Computed values

When WSSe (R3m) is calculated with PBE+D3(BJ), the volume of the unit cell (hexagonal axes, 9 atoms) is 167.2 Å³. We ran GGA-PBEsol on BaNi3 (R-3m) and found that its cell volume V (hexagonal axes, 12 atoms) is 224.1 Å³. When NaMo3O4(PO4)3 (P-1) is calculated with r²SCAN+U, the unit-cell volume (46 atoms) is 601.7 Å³. When orthorhombic Sr3In4Bi4 (Immm) is calculated with r²SCAN+rVV10, the volume of the unit cell is 727.8 Å³ and the number of atoms in the cell is 22. We ran r²SCAN0 on BiMg2VO6 (Pnma) and found that its conventional cell volume (Z = 4) is 518.4 Å³ and its volume per atom is 12.96 Å³. We ran PET-OMAD-S (machine-learned potential) on rhombohedral Hf2Zr3N5 (R-3m) and found that its unit cell volume (hexagonal axes) is 348.6 Å³ and its number of formula units Z is 3. When monoclinic AgV6O15 (Cm) is calculated with r²SCAN+U, the volume of the conventional unit cell is 521.0 Å³, the number of atoms in the cell is 44 and the volume per atom is 11.84 Å³. When stannite-type silver zinc tin sulfide is calculated with r²SCAN, the cell volume V (Z = 2) is 366.9 Å³. We ran HSE on Ta4Mo2C3 (P3m1) and found that its unit cell volume (Z = 1) is 119.0 Å³ and its volume per atom is 13.22 Å³. We ran r²SCAN on trigonal MgBe2P2 (P-3m1) and found that its volume of the conventional unit cell is 71.35 Å³, its number of formula units Z is 1 and its volume per atom is 14.27 Å³. When YTeSe2O (P4/nmm) is calculated with r²SCAN, the unit cell volume (10 atoms) is 223.0 Å³. We ran GGA-PBE on triclinic Li3InAs2Mo2O14 (P-1) and found that its cell volume (Z = 1) is 275.0 Å³. When Ca3Pt2Zn3 (Pnma) is calculated with r²SCAN, the unit cell volume is 693.4 Å³ and the number of formula units Z is 4. When tetragonal Mg8Ga2SnPb (I4/mmm) is calculated with r²SCAN+D3(BJ), the cell volume is 568.1 Å³, the number of formula units Z is 2 and the volume per atom is 23.67 Å³. When trigonal GeSSe (P3m1) is calculated with LDA, the unit cell volume (Z = 1) is 60.56 Å³. When V2Ru3FeGa2 (Pn-3m) is calculated with GGA-PBE, the unit-cell volume (Z = 2) is 211.8 Å³. We ran r²SCAN+U+rVV10 on CdMn3I8 (R-3m) and found that its unit cell volume (hexagonal axes) is 1243 Å³ and its number of formula units Z is 3. We ran r²SCAN+rVV10 on tetragonal RbAuBr3 (I4/mmm) and found that its cell volume V is 645.4 Å³ and its number of atoms in the cell is 20. We ran AM05 on tetragonal TiTaWRu (P4mm) and found that its conventional cell volume (Z = 1) is 61.36 Å³. We ran r²SCAN on orthorhombic Pb2MgSbBi (Cmc2_1) and found that its unit cell volume is 647.3 Å³ and its number of formula units Z is 4. We ran r²SCAN on hexagonal K6CoS4 (P6_3mc) and found that its volume of the unit cell is 629.4 Å³, its number of formula units Z is 2 and its volume per atom is 28.61 Å³. We ran GGA-PBEsol on rhombohedral Ra2AcBiO6 (R-3) and found that its unit cell volume (hexagonal axes, 30 atoms) is 537.6 Å³. We ran SevenNet-l3i5 (machine-learned potential) on orthorhombic TaNbNi2Si2 (Pmn2_1) and found that its unit-cell volume is 163.1 Å³ and its number of atoms in the cell is 12. We ran r²SCAN on orthorhombic ZrNiSi2 (Pbam) and found that its unit cell volume is 690.2 Å³ and its number of formula units Z is 12.